First-principles data

Formula & Space group & Method & Unit cell volume (hexagonal axes, Z = 3) [Å³] \\
\hline
GeCd$_2$Zn$_3$O$_6$ & #146 & HSE06 hybrid DFT & 491.7 \\